{"compound": "NiPt", "space_group": "P2/m", "method": "r2SCAN", "ħω_p [eV]": 4.48, "RMS Fermi velocity [×10⁵ m/s]": 4.28, "product of resistivity and mean free path [×10⁻¹⁶ Ω m²]": 11.3, "minimum plasma frequency [eV]": 2.46, "maximum Drude plasma frequency [eV]": 5.28, "resistivity scaling figure of merit ρλ for the best axis [×10⁻¹⁶ Ω m²]": 8.40}
{"compound": "tetragonal Sr2MgCu4Ge3 (strontium magnesium copper germanide)", "space_group": "P-4m2, no. 115", "method": "r2SCAN", "ħω_p [eV]": 4.51, "RMS Fermi velocity [×10⁵ m/s]": 5.90, "product of resistivity and mean free path [×10⁻¹⁶ Ω m²]": 15.9, "minimum plasma frequency [eV]": 4.10, "maximum Drude plasma frequency [eV]": 4.70, "resistivity scaling figure of merit ρλ for the best axis [×10⁻¹⁶ Ω m²]": 14.7}
{"compound": "orthorhombic ordered TiGe0.25Si1.75", "space_group": "I212121, no. 24", "method": "r2SCAN", "ħω_p [eV]": 4.70, "RMS Fermi velocity [×10⁵ m/s]": 5.76, "product of resistivity and mean free path [×10⁻¹⁶ Ω m²]": 14.0, "minimum plasma frequency [eV]": 4.51, "maximum Drude plasma frequency [eV]": 4.80, "resistivity scaling figure of merit ρλ for the best axis [×10⁻¹⁶ Ω m²]": 12.8}
{"compound": "CaMgAu2Ga", "space_group": "I-4m2", "method": "r2SCAN", "ħω_p [eV]": 5.78, "RMS Fermi velocity [×10⁵ m/s]": 7.54, "product of resistivity and mean free path [×10⁻¹⁶ Ω m²]": 11.9, "minimum plasma frequency [eV]": 5.58, "maximum Drude plasma frequency [eV]": 5.88, "resistivity scaling figure of merit ρλ for the best axis [×10⁻¹⁶ Ω m²]": 11.0}